Zn6SbAs3 (Ia-3); HSE06+D3; volume of the conventional unit cell: 1668 Å³; number of formula units Z: 8
ZnS2 (Pa-3); r²SCAN; volume of the unit cell (12 atoms): 210.5 Å³
SrCdZnAs2 (P3m1); PBEsol; cell volume V: 117.5 Å³; number of formula units Z: 1; volume per atom: 23.50 Å³
Li7Au2 (P-31m); PBEsol; cell volume V: 147.5 Å³; number of formula units Z: 1; volume per atom: 16.39 Å³
CdAl5 (P2/m); PBE; unit cell volume: 106.5 Å³; number of atoms in the cell: 6
HfSe (P-6m2); r2SCAN+rVV10; conventional cell volume: 38.20 Å³; number of atoms in the cell: 2; volume per atom: 19.10 Å³
C2H14N2O16P4Sc2 (P2/c); r2SCAN+rVV10; cell volume V: 730.4 Å³; number of formula units Z: 2
FePtNi2 (P2/m); SevenNet-0 (machine-learned potential); conventional cell volume (Z = 1): 49.73 Å³
PbSi5C6 (Pmm2); GFN1-xTB (tight binding); unit cell volume (12 atoms): 144.5 Å³
MgS (F-43m); HSEsol; volume of the conventional unit cell: 178.9 Å³; number of atoms in the cell: 8; volume per atom: 22.36 Å³
ordered Mg0.5Cd0.5O (Pmmn); PET-MAD-S 1.6 (machine-learned potential); volume of the unit cell (8 atoms): 89.97 Å³
VNi5 (Cmmm); PBEsol; volume of the unit cell: 127.5 Å³; number of atoms in the cell: 12; volume per atom: 10.62 Å³